Simulation summary

HfTi$_2$Ta$_3$N$_6$ (Pmm2, orthorhombic) by DFT (PBE) -> cell volume V (Z = 1) 127.0 Å³, volume per atom 10.59 Å³
Fe2Ni4LiZnAl4 (Pm) by DFT (PBE) -> unit cell volume 142.8 Å³, number of formula units Z 1
NaScF$_3$ (Cmcm, orthorhombic) by r²SCAN+rVV10 -> unit cell volume 255.0 Å³, number of atoms in the cell 20
Pd$_3$B (Pnma, orthorhombic) by DFT (PBEsol) -> unit cell volume (Z = 4) 198.6 Å³
SrS$_2$ (I4/mcm, tetragonal) by r2SCAN meta-GGA -> volume of the unit cell (12 atoms) 288.5 Å³
GaInS2 (R-3m) by r2SCAN meta-GGA -> unit cell volume (hexagonal axes) 251.4 Å³, number of atoms in the cell 12, volume per atom 20.95 Å³
GdCr$_2$Ge$_2$ (I4/mmm, tetragonal) by r2SCAN meta-GGA -> conventional cell volume 183.1 Å³, number of atoms in the cell 10, volume per atom 18.31 Å³
Ra$_2$PdO$_3$ (Immm, orthorhombic) by DFT (PBEsol) -> conventional cell volume 219.3 Å³, number of formula units Z 2, volume per atom 18.28 Å³
CaPaRu$_2$ (Fm$\bar{3}$m, cubic) by r2SCAN meta-GGA -> cell volume (Z = 4) 308.0 Å³
Cd4As2I3 (Pa-3) by BLYP -> cell volume V 2569 Å³, number of formula units Z 8
CaY2Te2Se2 (P2/m) by r2SCAN meta-GGA -> volume of the unit cell (Z = 1) 223.0 Å³
B1 SrSe by DFT (PBE) -> volume of the unit cell 248.9 Å³, number of atoms in the cell 8, volume per atom 31.11 Å³
Pt$_2$Cu (Pnma, orthorhombic) by PET-OMAD-S (machine-learned potential) -> cell volume (Z = 4) 167.6 Å³
Hf2Te2SeS7 (P1) by SevenNet-l3i5+D3(BJ) (machine-learned potential) -> volume of the unit cell 272.7 Å³, number of atoms in the cell 12
Tl4MoS4 (P-43m) by DFT-LDA -> cell volume V (Z = 1) 226.4 Å³
Fe$_5$Co (P2/m, monoclinic) by MEAM (force field) -> volume of the unit cell (6 atoms) 69.80 Å³, volume per atom 11.63 Å³